| Crystal | Symmetry | System | Method | Remark | Formation energy with the Fermi level at midgap [eV] |
|---|---|---|---|---|---|
| K-phase YSiO₂N | C2/c | fluorine incorporated on the oxygen sublattice, at (0.14, 0.15, 0.2), Wyckoff 8f, defect E_form minimized over allowed chemical potentials | r²SCAN with HSE06 band edges | further charges may be stable; By its imaginary polar vibration the perfect crystal would distort at 0 K, and these numbers are for the undistorted form | 0.38 |
| CdZn₄Te₄S | Imm2 | cerium incorporated on the cadmium sublattice, at the defect's most favorable μ limit | r²SCAN+rVV10 with HSE06 band edges | further charges may be stable | 1.42 |
| Ba₃Al(BO₃)₃ | R3̄ | nitrogen incorporated on the oxygen sublattice, at (0.03, 0.89, 0.13), Wyckoff 18f, defect E_form minimized over allowed chemical potentials | r²SCAN with HSE06 band edges | - | 1.92 |
| TbErAg2Se4 | Cmm2 | Er on Tb's site, in the growth that favours it most | r²SCAN with HSE06 band edges | - | 0.02 |
| BaSb₂Se₄ | P2₁/c | interstitial selenium, at the defect's most favorable μ limit | r²SCAN+rVV10 with HSE06 band edges | further charges may be stable | 0.99 |
| Sr₂Si₂Se₅ | P2₁/c | iodine incorporated on the selenium sublattice, 4e site at (0.33, 0.51, 0.29), most favorable growth conditions for the defect | r²SCAN+rVV10 with HSE06 band edges | further charges may be stable | 0.85 |
| hexagonal BN | - | hydrogen interstitial defect, at the defect's most favorable μ limit | r²SCAN+rVV10 with HSE06 band edges | The perfect crystal gains by a distortion that a defect or a carrier set off in another calculation, so it is probably unstable at 0 K, and these numbers are for the undistorted form | 2.22 |
| Ca₂TiO₄ | Pnma | calcium-on-titanium antisite, at the defect's most favorable μ limit | r²SCAN with HSE06 band edges | further charges may be stable | 2.59 |
| α-SnSe | Pnma | interstitial H, in the growth that favours it most | r²SCAN+rVV10 with HSE06 band edges | - | 1.57 |
| YAG (Y₃Al₅O₁₂) | - | interstitial aluminum, at the defect's most favorable μ limit | r²SCAN with HSE06 band edges | further charges may be stable | 0.90 |
| majindeite (Mg₂Mo₃O₈) | - | dysprosium incorporated on the magnesium sublattice, 2b site (1/3, 2/3, 0.39), under the growth conditions most favorable for the defect | r²SCAN with HSE06 band edges | further charges may be stable | 0.27 |
| La2MgTiO6 | P21/c | Zr on La's site, in the growth that favours it most | r²SCAN with HSE06 band edges | further charges may be stable | -0.17 |
| Zn₂Si₂AsP₃ | C2 | arsenic-on-phosphorus antisite, 4c position, (x, y, z) = (0.25, 0.76, 0.27), growth chemical potentials minimizing the defect's E_form | r²SCAN with HSE06 band edges | - | 0.04 |
| cubic perovskite CsCaF₃ | - | erbium incorporated on the calcium sublattice, at the defect's most favorable μ limit | r²SCAN with HSE06 band edges | further charges may be stable | -2.60 |
| SrAl₄O₇ | C2/c | magnesium incorporated on the aluminum sublattice, at (0.12, 0.44, 0.77), Wyckoff 8f, defect E_form minimized over allowed chemical potentials | r²SCAN with HSE06 band edges | - | 0.68 |
| Mg₃Te₂Se | Cc | hydrogen interstitial defect, at the defect's most favorable μ limit | r²SCAN+rVV10 with HSE06 band edges | - | 1.85 |
| Cu₂CdSnSe₂S₂ | Fmm2 | nitrogen incorporated on the selenium sublattice, at the defect's most favorable μ limit | r²SCAN with HSE06 band edges | - | 3.00 |
| Ge₂SiS₄ | P2₁/c | interstitial silicon, at the defect's most favorable μ limit | r²SCAN+rVV10 with HSE06 band edges | further charges may be stable | 2.53 |
| MgGeTe₂ | R3̄m | gallium incorporated on the germanium sublattice, at the defect's most favorable μ limit | r²SCAN+rVV10 with HSE06 band edges | further charges may be stable | 0.45 |
| CuPt-ordered GaAlAs₂ | R3m | arsenic-on-aluminum antisite, at the defect's most favorable μ limit | r²SCAN with HSE06 band edges | - | 1.61 |
| GaAlP2 | P-4m2 | Al on Ga's site, in the growth that favours it most | r²SCAN with HSE06 band edges | - | -0.02 |
| stannite Cu₂CdSnSe₄ | I4̄2m | copper-on-cadmium antisite, at the defect's most favorable μ limit | r²SCAN with HSE06 band edges | - | 0.35 |
| CdGaSbSe | R3m | gallium-on-cadmium antisite, at the defect's most favorable μ limit | r²SCAN+rVV10 with HSE06 band edges | - | 0.45 |
| PtS₂ | R3̄m | chlorine incorporated on the sulfur sublattice, at the defect's most favorable μ limit | r²SCAN+rVV10 with HSE06 band edges | - | 1.16 |